When InCuTe₂ in I4̄2d is calculated with DFT-r2SCAN, the volume of the conventional unit cell (Z = 4) is 485.1 Å³.
We ran PET-OMat-S (machine-learned potential) on Zn₅HgSe₂Te₄ in P3m1 and found that its volume of the conventional unit cell is 345.0 Å³ and its number of atoms in the cell is 12.
When NbHfC₂ in P4/mmm is calculated with DFT-PBEsol, the volume of the conventional unit cell is 46.26 Å³ and the number of formula units Z is 1.
When Zn₆HfMg₂ in P6/mmm is calculated with HISS, the volume of the conventional unit cell is 152.2 Å³, the number of formula units Z is 1 and the volume per atom is 16.91 Å³.
We ran DFT-r2SCAN on VTiZr₄N₆ in Amm2 and found that its volume of the conventional unit cell (24 atoms) is 266.4 Å³.
We ran DFT-PBE on CdSnSTe in R3m and found that its volume of the conventional unit cell (hexagonal axes) is 321.6 Å³ and its number of atoms in the cell is 12.
When SnCaSr₂Te₄ in P2/m is calculated with AM05, the volume of the conventional unit cell (8 atoms) is 274.5 Å³.
When InV₄MgN₂ in P6̄m2 is calculated with DFT-PBEsol, the volume of the conventional unit cell is 101.7 Å³ and the number of atoms in the cell is 8.
We ran vdW-DF3-opt2 on CS₂ in P4₂/mnm and found that its volume of the conventional unit cell (Z = 2) is 153.0 Å³.
When LiH₂PO₄ in Pna2₁ is calculated with r²SCAN+rVV10, the volume of the conventional unit cell is 318.1 Å³, the number of atoms in the cell is 32 and the volume per atom is 9.940 Å³.
We ran DFT-r2SCAN on B2 RuSi and found that its volume of the conventional unit cell (2 atoms) is 24.82 Å³.
When AgF₂ in Pbca is calculated with DFT-PBE, the volume of the conventional unit cell is 184.6 Å³ and the number of atoms in the cell is 12.
We ran vdW-DF-C09 on Al₃Ga₄Ba in P4/mmm and found that its volume of the conventional unit cell (8 atoms) is 172.9 Å³.
When C3H5N3O8 in Cmc21 is calculated with rVV10, the volume of the conventional unit cell is 761.7 Å³ and the number of formula units Z is 4.
We ran DFT-r2SCAN on Na3LiBi2 in P321 and found that its volume of the conventional unit cell is 492.1 Å³ and its number of atoms in the cell is 18.
When PbMg5SeTe5 in P3m1 is calculated with DFT-PBE, the volume of the conventional unit cell is 420.4 Å³ and the number of formula units Z is 1.
We ran DFT (LDA) on SnGeS2 in P4/mmm and found that its volume of the conventional unit cell is 83.45 Å³ and its number of formula units Z is 1.
When NiMnTc2O6 in R3 is calculated with r²SCAN+U, the volume of the conventional unit cell (hexagonal axes) is 327.3 Å³ and the number of atoms in the cell is 30.
We ran r²SCAN+U on Cu5FeSc4Al2O13 in P-6m2 and found that its volume of the conventional unit cell (Z = 1) is 294.0 Å³.
We ran PET-OMat-S (machine-learned potential) on Nb₂VCr₂N₅ in P1 and found that its volume of the conventional unit cell is 194.9 Å³ and its number of atoms in the cell is 20.
When A-La₂O₃ is calculated with SevenNet-0 (machine-learned potential), the volume of the conventional unit cell (Z = 1) is 83.08 Å³.
When cubic perovskite SnCaO₃ is calculated with RPBE, the volume of the conventional unit cell (Z = 1) is 70.19 Å³.
When BiSeBr in P3̄m1 is calculated with rev-vdW-DF2, the volume of the conventional unit cell (6 atoms) is 189.5 Å³.
When Sn₅Co₂Y₄ in C2/m is calculated with MACE-MPA-0 (machine-learned potential), the volume of the conventional unit cell is 517.3 Å³ and the number of formula units Z is 2.